Task: estimate the DFT (PBEsol) result for antifluorite Na₂Se.
Answer: unit cell volume 311.5 Å³, number of formula units Z 4 and volume per atom 25.96 Å³